First-principles data

r²SCAN+rVV10 gives Hf2As3 (space group P4/nmm) a magnetic moment of 0.00 μB/formula unit. r²SCAN+rVV10 predicts that Na3CaCl3 (space group Pm-3m) has a total magnetization per formula unit of 0.00 μ_B. PBEsol gives Ta2IrCo3 (space group R-3m) (remark: another spin order may be lower) a magnetic moment of 1.47 μB per formula unit. r²SCAN gives Ni8O7 (space group P-3m1) a magnetic moment of 0.00 μB per formula unit.